Compound & Symmetry & Case & Method & Remark & Result & lab value \\
\hline
TiPtGe & P63mc & - & LDA & - & DOS near E$_F$ (about ±0.2 eV) 0.335 states/eV per atom & - \\
Ni$_2$CaSb$_2$ & I4/mmm & on the lattice of SrNi2Sb2 & r2SCAN+SOC & - & DOS near E$_F$ (about ±0.2 eV) 0.466 states/eV per atom & - \\
Pd3In & Pm-3m & - & LDA & - & DOS near E$_F$ (about ±0.2 eV) 0.808 states/eV per atom; ⟨v$_F$⟩ 3.596 10⁵ m/s & - \\
GaZnPdPt & P4mm & on the lattice of PtPdAgGa & PBEsol & - & DOS near E$_F$ (about ±0.2 eV) 0.314 states/eV per atom; ⟨v$_F$⟩ 7.559 10⁵ m/s; Hill-averaged shear modulus G$_H$ 38.29 GPa; polycrystalline Young's modulus (Hill) 104.8 GPa; elastic stiffness coefficient c$_{11}$ 198.6 GPa; elastic stiffness coefficient c$_{12}$ 84.99 GPa & - \\
Ti$_2$MgB$_6$ & P6/mmm & - & HSE06 & - & DOS near E$_F$ (about ±0.2 eV) 0.157 states/eV per atom & - \\
Cu$_2$PdSc$_2$ & I4/mmm & (100)-oriented surface, 9.9 Å film & PBEsol & - & DOS near E$_F$ (about ±0.2 eV) 0.557 states/eV per atom & - \\
Cr$_5$Ta$_3$ & Cmmm & -1.5% uniaxial strain along [010] & revTPSS & - & DOS near E$_F$ (about ±0.2 eV) 0.708 states/eV per atom & - \\
Fe3Al & Fm-3m & +2.4% biaxial strain in the (111) plane & r2SCAN+SOC & - & DOS near E$_F$ (about ±0.2 eV) 0.773 states/eV per atom; max. atomic spin moment m$_s$ 2.650 Bohr magnetons; largest orbital moment magnitude on any atom 0.071 Bohr magnetons & unstrained Fe3Al (Fm-3m): ordered moment = 2.2 μB (for Fe, Fe_I site with eight Fe neighbours, ordered compound) \\
Ni$_3$CoFe & I4mm & (100)-oriented surface, 7.4 Å film & HSE06 & doubtful: the cells may be in different spin or electronic states, so their differences needn't come from the stated change & DOS near E$_F$ (about ±0.2 eV) 0.271 states/eV per atom; DOS spin polarization near E$_F$ -19.05 % & - \\
InSc$_2$Ag & P4/mmm & - & r²SCAN & - & DOS near E$_F$ (about ±0.2 eV) 0.852 states/eV per atom & - \\
Mo$_8$Ni & I4/mmm & - & LDA & - & DOS near E$_F$ (about ±0.2 eV) 1.110 states/eV per atom & - \\
AlZnLa & C2/m & (110)-oriented surface, 3.9 Å film & PBEsol & - & DOS near E$_F$ (about ±0.2 eV) 1.314 states/eV per atom & - \\
Mo$_2$NbTa & Pmmm & -3% biaxial strain in the (010) plane, other dimensions held & WC & - & DOS near E$_F$ (about ±0.2 eV) 0.609 states/eV per atom; ⟨v$_F$⟩ 7.413 10⁵ m/s & - \\
SnPt$_5$ & C2/m & (100)-oriented surface, 12.5 Å film & r²SCAN & - & DOS near E$_F$ (about ±0.2 eV) 0.850 states/eV per atom & - \\
PtCu$_5$TaTi & Pmm2 & -2.4% biaxial strain in the (001) plane & r²SCAN & - & DOS near E$_F$ (about ±0.2 eV) 0.633 states/eV per atom; average of the two in-plane principal stresses (tension taken as positive) -5.898 GPa & - \\
NiGeO2 & P4/nmm & - & rev-vdW-DF2 & - & DOS near E$_F$ (about ±0.2 eV) 0.193 states/eV per atom & - \\
In$_4$IrSc$_5$ & P4/mmm & - & MS0 & - & DOS near E$_F$ (about ±0.2 eV) 0.749 states/eV per atom & - \\
LaCoSn6 & P4/mmm & at 1 GPa & optB86b-vdW & - & DOS near E$_F$ (about ±0.2 eV) 0.793 states/eV per atom & - \\
Ti4SnC2P & P-6m2 & - & HSE06 & - & DOS near E$_F$ (about ±0.2 eV) 0.239 states/eV per atom & - \\
PdCr$_2$Te$_6$ & P$\bar{3}$1m & at 8 GPa & OFR2 & - & DOS near E$_F$ (about ±0.2 eV) 0.374 states/eV per atom; DOS spin polarization near E$_F$ 35.81 %; max. atomic spin moment m$_s$ 2.700 Bohr magnetons & - \\
InV$_2$ & I4/mmm & +1.5% uniaxial strain along [001] & r2SCAN+rVV10 & - & DOS near E$_F$ (about ±0.2 eV) 0.629 states/eV per atom; ⟨v$_F$⟩ 3.847 10⁵ m/s; unscreened plasma energy averaged over polarisation directions 4.203 eV; Drude ħω_p (ab-plane component) 4.943 eV; orientation-averaged ρλ product 12.23 10⁻¹⁶ Ω m²; in-plane ρ$_0$ × λ (⊥ c) 8.833 10⁻¹⁶ Ω m² & - \\
InPdTi & P6$_3$/mmc & - & r2SCAN+D3(BJ) & - & DOS near E$_F$ (about ±0.2 eV) 0.699 states/eV per atom & - \\
GaHgGd & P6$_3$/mmc & - & LDA & - & DOS near E$_F$ (about ±0.2 eV) 0.751 states/eV per atom; DOS spin polarization near E$_F$ -25.85 %; max. atomic spin moment m$_s$ 6.975 Bohr magnetons & - \\
Ni$_2$CoV$_2$Si$_4$ & P3m1 & - & SCAN & - & DOS near E$_F$ (about ±0.2 eV) 0.379 states/eV per atom; DOS spin polarization near E$_F$ 60.90 %; max. atomic spin moment m$_s$ 0.770 Bohr magnetons & - \\
ScSrAs & I4/mmm & (100)-oriented surface, 6.6 Å film & PBEsol & - & DOS near E$_F$ (about ±0.2 eV) 1.000 states/eV per atom & - \\
TiMoCN & R3m & - & r²SCAN & - & DOS near E$_F$ (about ±0.2 eV) 0.367 states/eV per atom; ⟨v$_F$⟩ 5.505 10⁵ m/s & - \\
B5N3Sb2 & Imm2 & - & PBEsol+SOC & - & DOS near E$_F$ (about ±0.2 eV) 0.151 states/eV per atom & - \\
Zr$_3$MgC & Pm$\bar{3}$m & - & HISS+SOC & - & DOS near E$_F$ (about ±0.2 eV) 0.372 states/eV per atom & - \\
Ga$_2$In$_3$Mg$_4$ & C2/m & - & vdW-DF-C09 & - & DOS near E$_F$ (about ±0.2 eV) 0.410 states/eV per atom & - \\
Pt$_5$V & P4/mmm & - & HSE06 & - & DOS near E$_F$ (about ±0.2 eV) 0.823 states/eV per atom & - \\
Al$_5$PtNi$_2$ & Imm2 & - & r²SCAN & - & DOS near E$_F$ (about ±0.2 eV) 0.265 states/eV per atom & - \\
VZr$_3$ & Cmcm & on the lattice of Nb3V & MS1 & - & DOS near E$_F$ (about ±0.2 eV) 1.185 states/eV per atom & - \\